Within r²SCAN+rVV10 with HSE06 band edges, the ZnWO$_{4}$(010)/Cr(110) interface is found to have a Schottky barrier height for electrons of 0.666 eV.
Within r²SCAN with HSE06 band edges, PdGe on CdSe(0001) (remark: this method failed a lab check: a barrier's change between two contacts on one III–V crystal; this method failed a lab check: a barrier's change between two nitrides or other such compounds on Si or Ge) is found to have a Schottky barrier height for electrons of 0.0183 eV and a Schottky barrier height for holes of 1.40 eV.
Mo$_{3}$Si on Cd$_{2}$SeTe(001) was studied in r²SCAN with HSE06 band edges (remark: this method failed a lab check: a barrier's change between two contacts on one III–V crystal; this method failed a lab check: a barrier's change between two nitrides or other such compounds on Si or Ge), where its Schottky barrier height for electrons equals 0.15 eV and its Schottky barrier height for holes equals 0.95 eV.
Within r²SCAN with HSE06 band edges, Sr5Ge3 on Si(001) is found to have a Schottky barrier height for electrons of 0.161 eV and a Schottky barrier height for holes of 0.958 eV.